Calculated properties

r2SCAN meta-GGA gives Sr8Au2In (space group C2/m) a mean atoms-in-molecules (AIM) charge on Sr of 1.03 e, a mean atoms-in-molecules (AIM) charge on Au of -2.74 e and a mean atoms-in-molecules (AIM) charge on In of -2.77 e.

r2SCAN meta-GGA gives monoclinic IrInSr2O6 (space group P2_1/c) a mean atoms-in-molecules (AIM) charge on Sr of 1.63 e, a mean atoms-in-molecules (AIM) charge on In of 1.99 e, a mean atoms-in-molecules (AIM) charge on Ir of 2.05 e and a mean atoms-in-molecules (AIM) charge on O of -1.22 e.

r²SCAN+U+rVV10 predicts that Rb2AgCrCl6 (space group Fm-3m) has a mean atoms-in-molecules (AIM) charge on Rb of 0.88 e, a mean atoms-in-molecules (AIM) charge on Ag of 0.70 e, a mean atoms-in-molecules (AIM) charge on Cr of 1.64 e and a mean atoms-in-molecules (AIM) charge on Cl of -0.68 e.

r²SCAN+U+rVV10 gives rhombohedral SnIn2MnCl6 (space group R-3) a mean atoms-in-molecules (AIM) charge on Mn of 1.46 e, a mean atoms-in-molecules (AIM) charge on In of 0.82 e, a mean atoms-in-molecules (AIM) charge on Sn of 1.36 e and a mean atoms-in-molecules (AIM) charge on Cl of -0.74 e.

r2SCAN meta-GGA predicts that La3Mg2Pt2AuIn (space group Amm2) has a mean atoms-in-molecules (AIM) charge on La of 1.43 e, a mean atoms-in-molecules (AIM) charge on Mg of 1.39 e, a mean atoms-in-molecules (AIM) charge on Pt of -2.18 e, a mean atoms-in-molecules (AIM) charge on Au of -2.46 e and a mean atoms-in-molecules (AIM) charge on In of -0.25 e.

r2SCAN meta-GGA predicts that orthorhombic Al2ZrSc2 (space group Cmcm) has a mean atoms-in-molecules (AIM) charge on Sc of 1.21 e, a mean atoms-in-molecules (AIM) charge on Zr of 0.12 e and a mean atoms-in-molecules (AIM) charge on Al of -1.26 e.

r²SCAN+rVV10 predicts that monoclinic InAgBaP2 (space group C2/m) has a mean atoms-in-molecules (AIM) charge on Ba of 1.37 e, a mean atoms-in-molecules (AIM) charge on Ag of 0.06 e, a mean atoms-in-molecules (AIM) charge on In of 0.83 e and a mean atoms-in-molecules (AIM) charge on P of -1.13 e.

r2SCAN meta-GGA gives monoclinic Sn2Cu2La (space group C2/m) a mean atoms-in-molecules (AIM) charge on La of 1.51 e, a mean atoms-in-molecules (AIM) charge on Cu of -0.39 e and a mean atoms-in-molecules (AIM) charge on Sn of -0.36 e.